DFT results

1. K4Cu3O4 (space group No. 71): r2SCAN net magnetisation 0.00 μB per formula unit